Simulation summary

CsRb2TlCl6 (R3) by DFT-HSE06 => lowest optical phonon at the zone centre (negative if imaginary) 38.66 cm⁻¹
As4GeHg2Si (I-4, no. 82), +2% uniaxial strain along [001], other dimensions held by SOGGA => lowest optical phonon at the zone centre (negative if imaginary) 25.53 cm⁻¹
PtWZr6 (I4/mmm, no. 139), at 3 GPa by EAM (force field) (remark: doubtful: it relaxed to a cell whose proportions differ from the given one's by over 8%) => lowest optical phonon at the zone centre (negative if imaginary) 45.50 cm⁻¹
BCu2GaTe4 (I-4, no. 82), +1% uniaxial strain along [100] by DFT-r2SCAN => lowest optical phonon at the zone centre (negative if imaginary) 62.68 cm⁻¹
C12H16Cl4N2O6Pt (P-1, no. 2) by r²SCAN+D3(BJ) => lowest optical phonon at the zone centre (negative if imaginary) 43.87 cm⁻¹
CuHfSc2 (P4/mmm, no. 123), -0.5% uniaxial strain along [001] by DFT-HSE06 => lowest optical phonon at the zone centre (negative if imaginary) 59.31 cm⁻¹
Co4Zn (I4/m, no. 87), at 12 GPa by DFT-r2SCAN => lowest optical phonon at the zone centre (negative if imaginary) 207.0 cm⁻¹
TiAl3-type Pt3V, +3% biaxial strain in the (100) plane by MACE-MPA-0 (machine-learned potential) => lowest optical phonon at the zone centre (negative if imaginary) 82.20 cm⁻¹
Ge3Si (Pmma, no. 51), +3% biaxial strain in the (010) plane by rVV10 => lowest optical phonon at the zone centre (negative if imaginary) 66.74 cm⁻¹
NaScS2 (P63/mmc) by SevenNet-l3i5 (machine-learned potential) => lowest optical phonon at the zone centre (negative if imaginary) 43.22 cm⁻¹
Lu5C (R-3m), on the lattice of Sc5C by PET-OMAD-S (machine-learned potential) => lowest optical phonon at the zone centre (negative if imaginary) 26.86 cm⁻¹
GaAlPAs (R3m), -3% uniaxial strain along [0001], other dimensions held by DFT-r2SCAN => lowest optical phonon at the zone centre (negative if imaginary) 74.65 cm⁻¹
α-GeTe (R3m), +0.75% shear strain between [0001] and [1-100] by PET-OMAD-S (machine-learned potential) => lowest optical phonon at the zone centre (negative if imaginary) 74.28 cm⁻¹
HgLi2S3SeSi (Cm, no. 8) by MACE-MPA-0 (machine-learned potential) => lowest optical phonon at the zone centre (negative if imaginary) 43.44 cm⁻¹
AgTe2Y (P212121, no. 19) by PET-OMat-S (machine-learned potential) => lowest optical phonon at the zone centre (negative if imaginary) 30.72 cm⁻¹
C3N3TaTi5 (P4mm, no. 99) by PET-MAD-S 1.6 (machine-learned potential) => lowest optical phonon at the zone centre (negative if imaginary) 97.75 cm⁻¹
SbSiTe3 (P21/m, no. 11) by r²SCAN+rVV10 => lowest optical phonon at the zone centre (negative if imaginary) 33.47 cm⁻¹
ZrSn2S4Se2 (Cm) by rVV10 => lowest optical phonon at the zone centre (negative if imaginary) 38.33 cm⁻¹
MoS6SnW (Cm, no. 8), +1% uniaxial strain along [010] by r²SCAN+D3(BJ) => lowest optical phonon at the zone centre (negative if imaginary) 44.38 cm⁻¹
GeRhY2 (Amm2, no. 38), on the lattice of Y2AuGe by DFT-PBEsol => lowest optical phonon at the zone centre (negative if imaginary) 78.37 cm⁻¹
BiNa3S4 (I-42m, no. 121) by DFT-HSE06 => lowest optical phonon at the zone centre (negative if imaginary) 66.92 cm⁻¹
delta-NbNi3, +1.6% biaxial strain in the (010) plane, other dimensions held by PET-OMat-S (machine-learned potential) => lowest optical phonon at the zone centre (negative if imaginary) 121.8 cm⁻¹
Mg5O6Zn (R32, no. 155), +1% biaxial strain in the (0001) plane by DFT-PBEsol => lowest optical phonon at the zone centre (negative if imaginary) 179.2 cm⁻¹, mean lattice thermal conductivity at 300 K 24.39 W/(m K), lattice thermal conductivity across the c axis at 300 K 18.24 W/(m K), lattice thermal conductivity along the c axis at 300 K 36.70 W/(m K), mean lattice thermal conductivity at 300 K with a single isotope of each element 25.11 W/(m K)
In4SSe (C2/m, no. 12) by rVV10 => lowest optical phonon at the zone centre (negative if imaginary) 36.38 cm⁻¹